Within r2SCAN+rVV10 with HSE06 band edges, a Fe atom occupying a Mg lattice site in MgZnSe2 (R3m) is found to have a zero-phonon line (ZPL) for electron capture at q = +1 of 1.64 eV, a lattice relaxation energy for electron capture by the +1 charge state of 0.25 eV, a mean energy of the phonons coupled to electron capture by a center of charge +1 of 32 meV, a lower bound on the Huang–Rhys factor S for electron capture in charge state +1 of 7.7, a classical ΔEb for nonradiative electron capture at charge +1 of 1.94 eV and a photoluminescence peak energy for radiative recombination of a conduction-band electron with the defect in charge state +1 of 1.39 eV. Within r2SCAN with HSE06 band edges, a vacancy on the Bi sublattice in Ba2Bi2O5 (P2_1/c) is found to have a zero-phonon line (ZPL) for electron capture at q = -2 of 1.41 eV, a lattice relaxation energy for electron capture by the -2 charge state of 0.78 eV, a mean energy of the phonons coupled to electron capture by a center of charge -2 of 29 meV, a classical ΔEb for nonradiative electron capture at charge -2 of 0.13 eV, a photoluminescence peak energy for radiative recombination of a conduction-band electron with the defect in charge state -2 of 0.63 eV and a full width at half maximum of the emission band at room temperature for electron capture at charge -2 of 0.50 eV. An Al-on-S antisite defect in chalcopyrite AgAlS2 (I-42d) was studied in r2SCAN with HSE06 band edges (remark: further charges may be stable), where its ZPL energy for hole capture by the 0 charge state equals 1.79 eV, its lattice relaxation energy for hole capture by the 0 charge state equals 0.33 eV, its mean phonon energy of the q → q + 1 hole-capture transition with q = 0 equals 32 meV, its lower-bound Huang-Rhys factor for capture of a hole by the defect with charge 0 equals 10.3, its ΔEb (classical, nonradiative hole capture, q = 0) equals 1.60 eV and its PL peak position for radiative hole capture by the 0 charge state equals 1.46 eV. P on Si's site in Cu2MgSiTe4 (I-42m) was studied in r2SCAN+rVV10 with HSE06 band edges, where its zero-phonon line (ZPL) for electron capture at q = +1 equals 0.90 eV, its lattice relaxation energy for electron capture by the +1 charge state equals 0.13 eV, its mean energy of the phonons coupled to electron capture by a center of charge +1 equals 19 meV, its lower bound on the Huang–Rhys factor S for electron capture in charge state +1 equals 6.8, its classical ΔEb for nonradiative electron capture at charge +1 equals 1.15 eV and its photoluminescence peak energy for radiative recombination of a conduction-band electron with the defect in charge state +1 equals 0.77 eV. Within r2SCAN with HSE06 band edges, Zn on Se's site in MgZn2Se3 (Cc) (site 4a at 0.37 0.24 0.63) (remark: further charges may be stable) is found to have a ZPL energy for hole capture by the +1 charge state of 1.47 eV, a lattice relaxation energy for hole capture by the +1 charge state of 0.65 eV, a mean phonon energy of the q → q + 1 hole-capture transition with q = +1 of 18 meV, a lower-bound Huang-Rhys factor for capture of a hole by the defect with charge +1 of 36.0, a ΔEb (classical, nonradiative hole capture, q = +1) of 0.26 eV and a PL peak position for radiative hole capture by the +1 charge state of 0.82 eV. A vacancy on the Se sublattice in WMoSe4 (P-6m2) (at (x, y, z) = (0, 0, 0.37), Wyckoff 2g) was studied in r2SCAN+rVV10 with HSE06 band edges, where its ZPL energy for hole capture by the -1 charge state equals 0.93 eV, its lattice relaxation energy for hole capture by the -1 charge state equals 0.07 eV, its PL peak position for radiative hole capture by the -1 charge state equals 0.85 eV and its full width at half maximum of the emission band at room temperature for hole capture at charge -1 equals 0.15 eV. Within r2SCAN with HSE06 band edges, N on O's site in La3BO3N2 (Pnma) (site 4c at 0.4 0.25 0.42) is found to have a zero-phonon line (ZPL) for electron capture at q = 0 of 1.39 eV, a lattice relaxation energy for electron capture by the 0 charge state of 0.76 eV, a mean energy of the phonons coupled to electron capture by a center of charge 0 of 66 meV, a lower bound on the Huang–Rhys factor S for electron capture in charge state 0 of 11.6, a classical ΔEb for nonradiative electron capture at charge 0 of 0.13 eV and a photoluminescence peak energy for radiative recombination of a conduction-band electron with the defect in charge state 0 of 0.63 eV. The O self-interstitial in MgPdPt2O6 (Cmmm) was studied in r2SCAN with HSE06 band edges, where its zero-phonon line (ZPL) for electron capture at q = +1 equals 1.72 eV, its lattice relaxation energy for electron capture by the +1 charge state equals 0.83 eV, its photoluminescence peak energy for radiative recombination of a conduction-band electron with the defect in charge state +1 equals 0.90 eV and its full width at half maximum of the emission band at room temperature for electron capture at charge +1 equals 0.49 eV. A Li atom occupying a Sr lattice site in orthorhombic perovskite SrHfO3 (Pnma) was studied in r2SCAN with HSE06 band edges, where its zero-phonon line (ZPL) for electron capture at q = 0 equals 4.95 eV, its lattice relaxation energy for electron capture by the 0 charge state equals 1.15 eV, its mean energy of the phonons coupled to electron capture by a center of charge 0 equals 50 meV, its lower bound on the Huang–Rhys factor S for electron capture in charge state 0 equals 22.9, its classical ΔEb for nonradiative electron capture at charge 0 equals 3.16 eV and its photoluminescence peak energy for radiative recombination of a conduction-band electron with the defect in charge state 0 equals 3.80 eV. Within r2SCAN with HSE06 band edges, a Mo atom occupying a Nb lattice site in Ba4Nb2O9 (P6_3/m) (remark: further charges may be stable) is found to have a ZPL energy for hole capture by the 0 charge state of 3.47 eV, a lattice relaxation energy for hole capture by the 0 charge state of 0.93 eV, a mean phonon energy of the q → q + 1 hole-capture transition with q = 0 of 72 meV, a lower-bound Huang-Rhys factor for capture of a hole by the defect with charge 0 of 12.8, a ΔEb (classical, nonradiative hole capture, q = 0) of 1.75 eV and a PL peak position for radiative hole capture by the 0 charge state of 2.55 eV. Within r2SCAN with HSE06 band edges, Ga on Ag's site in chalcopyrite AgGaSe2 (I-42d) (remark: further charges may be stable) is found to have a ZPL energy for hole capture by the +1 charge state of 0.97 eV, a lattice relaxation energy for hole capture by the +1 charge state of 0.42 eV, a mean phonon energy of the q → q + 1 hole-capture transition with q = +1 of 18 meV, a lower-bound Huang-Rhys factor for capture of a hole by the defect with charge +1 of 22.6, a ΔEb (classical, nonradiative hole capture, q = +1) of 0.18 eV and a PL peak position for radiative hole capture by the +1 charge state of 0.56 eV. Within r2SCAN with HSE06 band edges, a vacancy on the Hf sublattice in orthorhombic-I HfO2 (Pbca) is found to have a zero-phonon line (ZPL) for electron capture at q = -3 of 3.87 eV, a lattice relaxation energy for electron capture by the -3 charge state of 1.40 eV, a mean energy of the phonons coupled to electron capture by a center of charge -3 of 55 meV, a lower bound on the Huang–Rhys factor S for electron capture in charge state -3 of 25.4, a classical ΔEb for nonradiative electron capture at charge -3 of 1.09 eV and a photoluminescence peak energy for radiative recombination of a conduction-band electron with the defect in charge state -3 of 2.47 eV. Within r2SCAN with HSE06 band edges, Sn on Zn's site in Zn2SnSiAs4 (I-4) (site 2a at 0 0 0) is found to have a ZPL energy for hole capture by the +1 charge state of 1.13 eV, a lattice relaxation energy for hole capture by the +1 charge state of 0.19 eV, a mean phonon energy of the q → q + 1 hole-capture transition with q = +1 of 24 meV, a lower-bound Huang-Rhys factor for capture of a hole by the defect with charge +1 of 8.0, a ΔEb (classical, nonradiative hole capture, q = +1) of 1.14 eV and a PL peak position for radiative hole capture by the +1 charge state of 0.94 eV. Within r2SCAN with HSE06 band edges, a vacancy on the Mg sublattice in BiMg2O2(PO4) (Pnma) (4c (0.41, 0.25, 0.8)) (remark: further charges may be stable) is found to have a zero-phonon line (ZPL) for electron capture at q = -1 of 3.21 eV, a lattice relaxation energy for electron capture by the -1 charge state of 1.12 eV, a mean energy of the phonons coupled to electron capture by a center of charge -1 of 52 meV, a lower bound on the Huang–Rhys factor S for electron capture in charge state -1 of 21.5, a classical ΔEb for nonradiative electron capture at charge -1 of 0.97 eV and a photoluminescence peak energy for radiative recombination of a conduction-band electron with the defect in charge state -1 of 2.08 eV. Zn vacancy in Zn2SiO4 (I-42d) was studied in r2SCAN with HSE06 band edges (remark: further charges may be stable), where its zero-phonon line (ZPL) for electron capture at q = -1 equals 2.57 eV, its lattice relaxation energy for electron capture by the -1 charge state equals 1.05 eV, its mean energy of the phonons coupled to electron capture by a center of charge -1 equals 80 meV, its lower bound on the Huang–Rhys factor S for electron capture in charge state -1 equals 13.2, its classical ΔEb for nonradiative electron capture at charge -1 equals 0.55 eV and its photoluminescence peak energy for radiative recombination of a conduction-band electron with the defect in charge state -1 equals 1.52 eV. Within HSE, a Zr atom occupying a La lattice site in H-type La2Si2O7 (P-1) (2i Wyckoff site with reduced coordinates (0.24, 0.72, 0.35)) is found to have a ZPL energy for hole capture by the 0 charge state of 4.90 eV, a lattice relaxation energy for hole capture by the 0 charge state of 1.36 eV, a mean phonon energy of the q → q + 1 hole-capture transition with q = 0 of 67 meV, a lower-bound Huang-Rhys factor for capture of a hole by the defect with charge 0 of 20.3, a ΔEb (classical, nonradiative hole capture, q = 0) of 2.29 eV and a PL peak position for radiative hole capture by the 0 charge state of 3.53 eV.